Calculated properties

monoclinic Y5MgS6 (C2/m, monoclinic) / DFT (r2SCAN) / E above hull 47 meV per atom / atomization energy per atom 5.46 eV/atom / DOS at E_F 0.34 per eV per atom / band value of the electronic specific heat coefficient 9.7 mJ/(mol K²) / volumetric mass density 4.44 g/cm^3
Ca3Mg4Si4 (Immm) / DFT (r2SCAN) / E above hull 16 meV per atom / atomization energy per atom 3.31 eV/atom / DOS at E_F 0.11 per eV per atom / band value of the electronic specific heat coefficient 3.0 mJ/(mol K²) / volumetric mass density 2.27 g/cm^3
monoclinic Ba4PdPt (C2/c, monoclinic) / r2SCAN+rVV10 / E above hull 30 meV per atom / atomization energy per atom 3.76 eV/atom / DOS at E_F 0.51 per eV per atom / band value of the electronic specific heat coefficient 7.14 mJ/(mol K²) / volumetric mass density 5.37 g/cm^3 / formation enthalpy with spin-orbit coupling -0.490 eV/atom
hexagonal Sr2NiCuSb2 (P-6m2, hexagonal) / r2SCAN+rVV10 / E above hull 40 meV per atom / atomization energy per atom 3.86 eV/atom / DOS at E_F 0.48 per eV per atom / band value of the electronic specific heat coefficient 6.84 mJ/(mol K²) / volumetric mass density 5.91 g/cm^3 / formation enthalpy with spin-orbit coupling -0.769 eV/atom
tetragonal YCo2BP (I4mm, tetragonal) / DFT (r2SCAN) / E above hull 100 meV per atom / atomization energy per atom 5.39 eV/atom / DOS at E_F 0.39 per eV per atom / band value of the electronic specific heat coefficient 4.65 mJ/(mol K²) / volumetric mass density 6.48 g/cm^3
Ruddlesden-Popper strontium orthotitanate (Sr2TiO4) / a learned potential, harmonic, at constant volume, on a structure that the potential relaxed and DFT didn't / harmonic vibrational heat capacity at T = 298 K using a machine-learning force field (MLFF) 142.1 J/(mol K); vs experimental value: heat capacity 34.34 cal/(mol K) (298 K)
tetragonal SrNi2Sb2 (P4/nmm, tetragonal) / DFT (r2SCAN) / E above hull 6 meV per atom / atomization energy per atom 3.81 eV/atom / DOS at E_F 0.60 per eV per atom / band value of the electronic specific heat coefficient 7.10 mJ/(mol K²) / volumetric mass density 7.21 g/cm^3 / formation enthalpy with spin-orbit coupling -0.568 eV/atom
HfZrB4 (P6/mmm) / DFT-PBEsol / softest optical mode frequency at q = 0 (negative if unstable) 187.2 1/cm / α_V/3 (300 K) 4.675 10⁻⁶/K / linear thermal expansivity normal to the c-axis at 300 K 4.024 10⁻⁶/K / linear thermal expansion coefficient parallel to the c axis at 300 K 5.976 10⁻⁶/K / Grüneisen coefficient at a temperature of 300 K 1.349 / C_p at 300 K 96.42 J/(mol K)
rhombohedral Mo6Cr7 (R-3m, rhombohedral) / DFT (r2SCAN) / E above hull 265 meV per atom / atomization energy per atom 4.21 eV/atom / DOS at E_F 1.05 per eV per atom / band value of the electronic specific heat coefficient 32.2 mJ/(mol K²) / volumetric mass density 8.91 g/cm^3
Ni-substituted FeSn (2 of 12 Fe sites) / DFT (r2SCAN) / (V_compound − V_elements)/V_elements -6.69 % / heat of formation (ΔH_form) -0.0153 eV/atom / energy relative to the lowest-energy decomposition products 0.032 eV/atom
tetragonal MoFe3 (P4/mmm, tetragonal) / DFT (r2SCAN) / E above hull 99 meV per atom / atomization energy per atom 4.81 eV/atom / DOS at E_F 0.56 per eV per atom / band value of the electronic specific heat coefficient 5.32 mJ/(mol K²) / volumetric mass density 8.68 g/cm^3
rhombohedral Sc4ZrAl2 (R-3m, rhombohedral) / DFT (r2SCAN) / E above hull 79 meV per atom / atomization energy per atom 4.40 eV/atom / DOS at E_F 0.89 per eV per atom / band value of the electronic specific heat coefficient 14.77 mJ/(mol K²) / volumetric mass density 3.56 g/cm^3
tetragonal Ti2PdZn (I4/mmm, tetragonal) / DFT (r2SCAN) / E above hull 50 meV per atom / atomization energy per atom 4.12 eV/atom / DOS at E_F 0.79 per eV per atom / band value of the electronic specific heat coefficient 7.40 mJ/(mol K²) / volumetric mass density 7.20 g/cm^3
cubic TiNb3 (Fm-3m, cubic) / DFT-PBEsol / softest optical mode frequency at q = 0 (negative if unstable) 119.7 1/cm / α_V/3 (300 K) 8.632 10⁻⁶/K / Grüneisen coefficient at a temperature of 300 K 1.745 / C_p at 300 K 101.64 J/(mol K) / absolute entropy at 298.15 K 149.12 J/(mol K)
Ta4TiVFe2 (P4/mmm) / PBEsol+DMFT / Sommerfeld constant 18.840 mJ/(mol K²)
tetragonal TiCoSi (P4/nmm, tetragonal), pressurized to 5 GPa / PBEsol+DMFT / Sommerfeld constant 7.722 mJ/(mol K²)